Calculations on YVO4 (I41/amd) with DFT (r2SCAN) yield a cell volume (Z = 4) of 320.1 Å³. Calculations on beta-iron monoboride with DFT (r2SCAN) yield a unit cell volume (Z = 4) of 65.04 Å³. Calculations on Sc2NiBi (Amm2, No. 38) with PET-OMat-S (machine-learned potential) yield a unit cell volume of 170.9 Å³ and a number of formula units Z of 2. With DFT-PBEsol, we obtain for La3Co7Pd2 (R-3m, No. 166) a conventional cell volume (hexagonal axes, Z = 3) of 560.0 Å³. Calculations on ordered Ba0.5Ca0.5Mn2Sb2 (Pm, No. 6) with DFT (r2SCAN) (remark: doubtful: it relaxed to a cell whose proportions differ from the given one's by over 8%) yield a unit-cell volume of 263.1 Å³ and a number of atoms in the cell of 10. Calculations on Ge15OsO32 (C2, No. 5) with r2SCANh yield a cell volume V (96 atoms) of 878.4 Å³. With r2SCAN+SOC, we obtain for Mo2SnPb3 (Fmm2) a unit-cell volume (Z = 4) of 531.5 Å³ and a volume per atom of 22.15 Å³. With DFT (r2SCAN), we obtain for RuAsP (Pmn2_1, No. 31) a cell volume V (Z = 2) of 94.20 Å³ and a volume per atom of 15.70 Å³.